{"compound": "tetragonal Sr2Pt7AlAs3", "space_group": "I-4m2, #119", "method": "DFT (r2SCAN)", "unscreened plasma energy of free electrons [eV]": 2.38, "least unscreened plasma energy over polarisations [eV]": 1.29, "lowest plasmon [eV]": 15.16, "plasmonic quality −ε1/ε2 at 633 nm": 0.02, "sunlight absorbed by an opaque piece [%]": 44, "daylight through a 10 nm film [%]": 27}
{"compound": "cubic TiCo3H", "space_group": "Pm-3m, #221", "method": "DFT (r2SCAN)", "unscreened plasma energy of free electrons [eV]": 3.60, "lowest plasmon [eV]": 14.05, "sunlight absorbed by an opaque piece [%]": 39, "daylight through a 10 nm film [%]": 7, "mean interband ε2 from 800 to 2500 nm": 15}
{"compound": "monoclinic Ca5Al2Sn5", "space_group": "C2/m, #12", "method": "DFT (r2SCAN)", "unscreened plasma energy of free electrons [eV]": 2.11, "least unscreened plasma energy over polarisations [eV]": 1.43, "lowest plasmon [eV]": 12.72, "sunlight absorbed by an opaque piece [%]": 44, "daylight through a 10 nm film [%]": 21, "width of hyperbolic range [eV]": 0.03}
{"compound": "hexagonal Zr10Ga3Bi3", "space_group": "P-62m, #189", "method": "DFT (r2SCAN)", "unscreened plasma energy of free electrons [eV]": 2.45, "least unscreened plasma energy over polarisations [eV]": 2.11, "lowest plasmon [eV]": 16.61, "sunlight absorbed by an opaque piece [%]": 47, "daylight through a 10 nm film [%]": 22, "width of hyperbolic range [eV]": 0.00}
{"compound": "tetragonal La2NiIn10", "space_group": "I4/mmm, #139", "method": "DFT (r2SCAN)", "unscreened plasma energy of free electrons [eV]": 3.48, "least unscreened plasma energy over polarisations [eV]": 1.66, "lowest plasmon [eV]": 11.75, "plasmonic quality −ε1/ε2 at 633 nm": 0.23, "sunlight absorbed by an opaque piece [%]": 36, "daylight through a 10 nm film [%]": 17}
{"compound": "cubic Ni3CoS4", "space_group": "P-43m, #215", "method": "DFT (r2SCAN)", "unscreened plasma energy of free electrons [eV]": 2.93, "lowest plasmon [eV]": 3.80, "width of clear window above plasmon [eV]": 0.67, "plasmonic quality −ε1/ε2 at 633 nm": 0.39, "sunlight absorbed by an opaque piece [%]": 47, "daylight through a 10 nm film [%]": 45}
{"compound": "CeCu2Si2", "space_group": "I4/mmm", "method": "DFT (r2SCAN)", "unscreened plasma energy of free electrons [eV]": 2.65, "least unscreened plasma energy over polarisations [eV]": 2.38, "lowest plasmon [eV]": 15.52, "sunlight absorbed by an opaque piece [%]": 46, "daylight through a 10 nm film [%]": 24, "width of hyperbolic range [eV]": 0.00}
{"compound": "Mg3Au4Al4", "space_group": "Immm", "method": "DFT (r2SCAN)", "unscreened plasma energy of free electrons [eV]": 5.76, "least unscreened plasma energy over polarisations [eV]": 5.27, "lowest plasmon [eV]": 12.16, "plasmonic quality −ε1/ε2 at 633 nm": 0.91, "sunlight absorbed by an opaque piece [%]": 26, "daylight through a 10 nm film [%]": 25}
{"compound": "orthorhombic Ca3Pt2As3", "space_group": "Cmcm, #63", "method": "DFT (r2SCAN)", "unscreened plasma energy of free electrons [eV]": 2.46, "least unscreened plasma energy over polarisations [eV]": 1.11, "lowest plasmon [eV]": 14.68, "sunlight absorbed by an opaque piece [%]": 58, "daylight through a 10 nm film [%]": 32, "width of hyperbolic range [eV]": 0.16}
{"compound": "monoclinic Nb2WMo6", "space_group": "C2/m, #12", "method": "DFT (r2SCAN)", "unscreened plasma energy of free electrons [eV]": 7.39, "least unscreened plasma energy over polarisations [eV]": 7.30, "lowest plasmon [eV]": 11.02, "plasmonic quality −ε1/ε2 at 633 nm": 0.07, "sunlight absorbed by an opaque piece [%]": 33, "daylight through a 10 nm film [%]": 15}
{"compound": "orthorhombic NiPd", "space_group": "Pmma, #51", "method": "DFT (r2SCAN)", "unscreened plasma energy of free electrons [eV]": 5.81, "least unscreened plasma energy over polarisations [eV]": 5.60, "lowest plasmon [eV]": 7.83, "plasmonic quality −ε1/ε2 at 633 nm": 0.56, "sunlight absorbed by an opaque piece [%]": 30, "daylight through a 10 nm film [%]": 23}
{"compound": "orthorhombic La2Ru3", "space_group": "Cmce, #64", "method": "DFT (r2SCAN)", "unscreened plasma energy of free electrons [eV]": 2.78, "least unscreened plasma energy over polarisations [eV]": 1.05, "lowest plasmon [eV]": 9.97, "sunlight absorbed by an opaque piece [%]": 39, "daylight through a 10 nm film [%]": 15, "width of hyperbolic range [eV]": 0.00}
{"compound": "orthorhombic Ba3Pd3Ge", "space_group": "Cmcm, #63", "method": "DFT (r2SCAN)", "unscreened plasma energy of free electrons [eV]": 2.23, "least unscreened plasma energy over polarisations [eV]": 1.50, "lowest plasmon [eV]": 9.40, "plasmonic quality −ε1/ε2 at 633 nm": 0.00, "sunlight absorbed by an opaque piece [%]": 48, "daylight through a 10 nm film [%]": 38}
{"compound": "tetragonal Ta4Nb3Mo", "space_group": "P4/mmm, #123", "method": "DFT (r2SCAN)", "unscreened plasma energy of free electrons [eV]": 7.67, "least unscreened plasma energy over polarisations [eV]": 6.68, "lowest plasmon [eV]": 14.09, "plasmonic quality −ε1/ε2 at 633 nm": 0.21, "sunlight absorbed by an opaque piece [%]": 33, "daylight through a 10 nm film [%]": 28}
{"compound": "tetragonal ScNbH4", "space_group": "P4/mmm, #123", "method": "DFT (r2SCAN)", "unscreened plasma energy of free electrons [eV]": 2.76, "least unscreened plasma energy over polarisations [eV]": 2.08, "lowest plasmon [eV]": 10.67, "sunlight absorbed by an opaque piece [%]": 47, "daylight through a 10 nm film [%]": 34, "width of hyperbolic range [eV]": 0.00}
{"compound": "rhombohedral InZr4Se8", "space_group": "R-3m, #166", "method": "r2SCAN+rVV10", "unscreened plasma energy of free electrons [eV]": 1.99, "least unscreened plasma energy over polarisations [eV]": 0.78, "lowest plasmon [eV]": 17.57, "sunlight absorbed by an opaque piece [%]": 67, "daylight through a 10 nm film [%]": 34, "width of hyperbolic range [eV]": 0.04}
{"compound": "tetragonal PaCuP2", "space_group": "I4/mmm, #139", "method": "DFT (r2SCAN)", "unscreened plasma energy of free electrons [eV]": 2.95, "least unscreened plasma energy over polarisations [eV]": 1.32, "lowest plasmon [eV]": 17.96, "sunlight absorbed by an opaque piece [%]": 48, "daylight through a 10 nm film [%]": 18, "width of hyperbolic range [eV]": 0.00}
{"compound": "tetragonal NbGa3", "space_group": "I4/mmm, #139", "method": "DFT (r2SCAN)", "unscreened plasma energy of free electrons [eV]": 2.15, "least unscreened plasma energy over polarisations [eV]": 2.08, "lowest plasmon [eV]": 15.92, "sunlight absorbed by an opaque piece [%]": 48, "daylight through a 10 nm film [%]": 18, "width of hyperbolic range [eV]": 0.00}
{"compound": "Sc6BiAs2Se3", "space_group": "C2/m", "method": "DFT (r2SCAN)", "unscreened plasma energy of free electrons [eV]": 3.31, "least unscreened plasma energy over polarisations [eV]": 2.48, "lowest plasmon [eV]": 17.47, "sunlight absorbed by an opaque piece [%]": 59, "daylight through a 10 nm film [%]": 46, "width of hyperbolic range [eV]": 0.00}
{"compound": "tetragonal Mn2FeB2", "space_group": "P4/mbm, #127", "method": "DFT (r2SCAN)", "unscreened plasma energy of free electrons [eV]": 3.54, "least unscreened plasma energy over polarisations [eV]": 3.45, "plasmonic quality −ε1/ε2 at 633 nm": 0.24, "sunlight absorbed by an opaque piece [%]": 38, "daylight through a 10 nm film [%]": 24, "width of hyperbolic range [eV]": 0.00}
{"compound": "Ni2SbSe3", "space_group": "R-3m", "method": "r2SCAN+rVV10", "unscreened plasma energy of free electrons [eV]": 4.15, "least unscreened plasma energy over polarisations [eV]": 3.38, "lowest plasmon [eV]": 19.73, "plasmonic quality −ε1/ε2 at 633 nm": 0.41, "sunlight absorbed by an opaque piece [%]": 37, "daylight through a 10 nm film [%]": 26}
{"compound": "trigonal CaYPd2Ga2", "space_group": "P-3m1, #164", "method": "DFT (r2SCAN)", "unscreened plasma energy of free electrons [eV]": 5.49, "least unscreened plasma energy over polarisations [eV]": 4.15, "lowest plasmon [eV]": 12.67, "plasmonic quality −ε1/ε2 at 633 nm": 1.0, "sunlight absorbed by an opaque piece [%]": 33, "daylight through a 10 nm film [%]": 47}
{"compound": "monoclinic Y4RuRh", "space_group": "C2/c, #15", "method": "DFT (r2SCAN)", "unscreened plasma energy of free electrons [eV]": 2.13, "least unscreened plasma energy over polarisations [eV]": 1.58, "lowest plasmon [eV]": 11.86, "sunlight absorbed by an opaque piece [%]": 46, "daylight through a 10 nm film [%]": 26, "width of hyperbolic range [eV]": 0.00}
{"compound": "orthorhombic CaCuP2", "space_group": "Fmm2, #42", "method": "DFT (r2SCAN)", "unscreened plasma energy of free electrons [eV]": 3.49, "least unscreened plasma energy over polarisations [eV]": 1.40, "lowest plasmon [eV]": 16.68, "plasmonic quality −ε1/ε2 at 633 nm": 0.05, "sunlight absorbed by an opaque piece [%]": 57}